First-principles data

With r2SCAN with HSE06 band edges, we obtain for the H interstitial (H_i) in W2Sr3O9 (C2/c, monoclinic) a ZPL position for hole capture by a center of charge 0 of 3.68 eV, a relaxation energy for hole capture in charge state 0 of 0.92 eV, a mean energy of the phonons coupled to hole capture by a centre of charge 0 of 83 meV, a Huang–Rhys factor S (lower bound, hole capture, q = 0) of 11.1, a classical hole capture barrier (q = 0) of 2.05 eV and a luminescence peak if a centre of charge 0 captures a hole radiatively of 2.76 eV.
Calculations on InHg2CuSe4 (I-4, tetragonal) (+1% biaxial strain in the (001) plane) with vdW-DF-C09 yield a lowest optical-branch frequency at the BZ center (negative for an imaginary mode) of 20.01 1/cm.
Calculations on electrons in Ag2SrTe2 (P-3m1, trigonal) with r2SCAN + spin-orbit coupling yield a maximum PF/τ at 300 K of 1.5 ×10¹⁰ W/(m K² s), a maximum PF/τ at 600 K of 4.6 ×10¹⁰ W/(m K² s) and a maximum PF/τ at 900 K of 16 ×10¹⁰ W/(m K² s).
Calculations on CaZnPH (R-3m) with r2SCAN yield a computed Eg^dir of 2.473 eV.
With r2SCAN, we obtain for MgAg2Ge (P4/mmm) an imaginary part of the interband dielectric function at 0.5 eV of 42, an imaginary part of the interband dielectric function at 0.75 eV of 14, an imaginary part of the interband dielectric function at 1 eV of 6.4, an imaginary part of the interband dielectric function at 1.25 eV of 6.7, an imaginary part of the interband dielectric function at 1.5 eV of 14 and an imaginary part of the interband dielectric function at 2 eV of 18.
With r2SCAN+rVV10, we obtain for PdY2Sb2 (P6_3mc, hexagonal) a ρλ product along the least favorable axis of 325 ×10⁻¹⁶ Ω m².
With r2SCAN+rVV10, we obtain for C2H8Ag2ClN5O3S2 (P-1, triclinic) an average QTAIM charge of Ag of 0.46 e, an average QTAIM charge of C of 1.12 e, an average QTAIM charge of O of -0.59 e, an average QTAIM charge of N of -0.88 e, an average QTAIM charge of H of 0.50 e and an average QTAIM charge of S of -0.16 e.
With r2SCAN+rVV10, we obtain for Ca2ScHfBi4 (P2/m) a 44 component of the elastic stiffness tensor in Voigt notation of 40.1 GPa, a 55 component of the elastic stiffness tensor in Voigt notation of 39.4 GPa, a 66 component of the elastic stiffness tensor in Voigt notation of 27.4 GPa, a 15 component of the elastic stiffness tensor in Voigt notation of -18.4 GPa, a 25 component of the elastic stiffness tensor in Voigt notation of 18.5 GPa and a 35 component of the elastic stiffness tensor in Voigt notation of -0.4 GPa.
Calculations on NbCa3O5 (P2_1/c, monoclinic) (no spin) with r2SCAN yield a crystal density of 4.15 g/cc and an E_coh per atom of 6.09 eV/atom.
Calculations on W3Te2Se4 (P-6m2, hexagonal) with r2SCAN and r2SCAN+rVV10 (remark: signs depend on the cell's orientation) yield a clamped-ion electro-optic coefficient r22 of -0.29 pm/V.
With r2SCAN, we obtain for the InHfCu2(110) surface (Fm-3m, cubic) (terminated by InHfCu2 over InHfCu2) a surface relaxation Δz of the outer Cu atoms (relative to the slab center, outward positive) of -0.03 angstrom, a surface relaxation Δz of the outer Hf atoms (relative to the slab center, outward positive) of -0.09 angstrom and a surface relaxation Δz of the outer In atoms (relative to the slab center, outward positive) of 0.19 angstrom.
With r2SCAN, we obtain for SnZr4In3Te4 (P-4m2, tetragonal) an incompressibility of 87 GPa.